Computed values

## BaGa2Se2Te2 (space group Cccm)
DFT-r2SCAN results
lowest ω_opt(Γ) (< 0 if imaginary): 29.10 cm-1
lattice thermal conductivity (κ_xx + κ_yy + κ_zz)/3 at 300 K: 1.414 W/m-K
κ_l,avg (300 K, no isotope scattering): 1.432 W/m-K

## Hf-Ru-Pd compound Hf3Ru2Pd (space group P4/mmm)
DFT-r2SCAN results
lowest ω_opt(Γ) (< 0 if imaginary): 64.08 cm-1

## In3Sb2 (space group P-3m1)
DFT-PBEsol results
lowest ω_opt(Γ) (< 0 if imaginary): 53.08 cm-1

## RbK2LaCl6 (rubidium potassium lanthanum chloride) (space group R3)
DFT-r2SCAN results
lowest ω_opt(Γ) (< 0 if imaginary): 52.51 cm-1
mean clamped-ion dielectric constant: 2.323
n_∞ (orientational average): 1.524
double refraction (n_e − n_o): -0.006

## SrPtAgGe2 (strontium platinum silver germanide) (space group I-4m2)
SevenNet-0 (machine-learned potential) results
lowest ω_opt(Γ) (< 0 if imaginary): -31.56 cm-1

## Ag-Zn compound Ag2Zn (space group I4/mmm), +2.4% biaxial strain in the (100) plane, other dimensions held
HSE12s results
lowest ω_opt(Γ) (< 0 if imaginary): 76.07 cm-1

## TiNiPd2 (space group P4/mmm), at 3 GPa
DFT-PBEsol results
lowest ω_opt(Γ) (< 0 if imaginary): 138.7 cm-1

## Pb4SSe2Te (space group P4/mmm), -1% biaxial strain in the (001) plane
GFN1-xTB (tight binding) results
lowest ω_opt(Γ) (< 0 if imaginary): -115.0 cm-1